At the DFT-r2SCAN level, Fe3NbTi2 (P4/mmm, #123) shows a plasma frequency of 5.08 eV, a rms Fermi velocity of 4.20 ×10⁵ m/s, a resistivity times mean free path of 8.53 ×10⁻¹⁶ Ω m², a lowest plasma frequency of 4.77 eV, a highest plasma frequency of 5.22 eV and a resistivity times mean free path along best axis of 8.12 ×10⁻¹⁶ Ω m². According to DFT-r2SCAN, PdSnTe (Pbca, #61) has a plasma frequency of 1.36 eV, a rms Fermi velocity of 3.02 ×10⁵ m/s, a resistivity times mean free path of 97.3 ×10⁻¹⁶ Ω m², a lowest plasma frequency of 1.31 eV, a highest plasma frequency of 1.42 eV and a resistivity times mean free path along best axis of 78.4 ×10⁻¹⁶ Ω m². According to r2SCAN+U, O10Pu4Y (I4/m, #87) has a plasma frequency of 1.22 eV, a rms Fermi velocity of 1.59 ×10⁵ m/s, a resistivity times mean free path of 60.0 ×10⁻¹⁶ Ω m², a lowest plasma frequency of 0.90 eV, a highest plasma frequency of 1.69 eV and a resistivity times mean free path along best axis of 33.5 ×10⁻¹⁶ Ω m². At the DFT-r2SCAN level, Ba2NiPdN (P4/mmm) shows a plasma frequency of 3.05 eV, a rms Fermi velocity of 4.90 ×10⁵ m/s, a resistivity times mean free path of 26.4 ×10⁻¹⁶ Ω m², a lowest plasma frequency of 1.83 eV, a highest plasma frequency of 4.61 eV and a resistivity times mean free path along best axis of 11.7 ×10⁻¹⁶ Ω m².